Computed values

According to r2SCAN, CuAu8Sn2 (Immm) has a cell volume V of 416.7 Å³, a number of formula units Z of 2 and a volume per atom of 18.94 Å³.
At the optB86b-vdW level, wüstite (FeO) shows a cell volume V (8 atoms) of 76.00 Å³.
According to r2SCAN, Ba4Ta2O9 (P63/m) has a cell volume V of 531.9 Å³ and a number of atoms in the cell of 30.
At the r2SCAN+D4 level, monoclinic VTe2 shows a cell volume V of 471.1 Å³, a number of atoms in the cell of 18 and a volume per atom of 26.17 Å³.
According to PBEsol, wurtzite InN (P63mc) has a cell volume V of 61.59 Å³ and a number of formula units Z of 2.
At the r2SCAN level, AlIr4Fe2Mg (P4/mmm, No. 123) shows a cell volume V of 109.9 Å³ and a number of formula units Z of 1.
According to LDA, Ta2TiIr (Fm-3m) has a cell volume V of 247.8 Å³ and a number of atoms in the cell of 16.
According to PBE, columbite-type Nb2NiO6 has a cell volume V of 410.0 Å³ and a number of formula units Z of 4.
At the WC level, MgLa4Sr (P4/mmm, No. 123) shows a cell volume V of 212.9 Å³ and a number of atoms in the cell of 6.
At the PBEsol level, HgCd3S2Se2 (Pmm2, No. 25) shows a cell volume V of 212.2 Å³ and a number of formula units Z of 1.
According to HSE06, TaW7 (Cmmm) has a cell volume V of 256.4 Å³ and a number of atoms in the cell of 16.
At the PBEsol level, CuCoZr2 (Pm, No. 6) shows a cell volume V of 65.60 Å³ and a number of formula units Z of 1.
At the r2SCAN level, Al3Fe4Mn5 (C2/m, No. 12) shows a cell volume V of 323.3 Å³, a number of formula units Z of 2 and a volume per atom of 13.47 Å³.
At the r2SCAN level, MoDyB4 (Pbam, No. 55) shows a cell volume V (24 atoms) of 253.0 Å³.
At the PBE+U level, V8LiNa3O16 (Pm, No. 6) shows a cell volume V of 296.5 Å³, a number of formula units Z of 1 and a volume per atom of 10.59 Å³.
According to r2SCAN+U, RuCoF5 (C2/c, No. 15) has a cell volume V of 364.3 Å³ and a number of formula units Z of 4.